At the LDA level, SrSi in Cmcm shows a conventional cell volume (Z = 4) of 208.0 Å³. According to LDA, PtSn2 in P31m has a cell volume (9 atoms) of 195.5 Å³. At the PET-OMAD-S (machine-learned potential) level, AlZnRhIr in P42/mmc shows a unit cell volume of 105.7 Å³ and a number of atoms in the cell of 8. At the r2SCAN level, Ag2PtF6 in P-3m1 shows a cell volume V (9 atoms) of 115.4 Å³.